First-principles data

Task: estimate the vdW-DF2 result for hexagonal La5Ge3 (space group P63/mcm).
Answer: spin moment of La 0.00 μB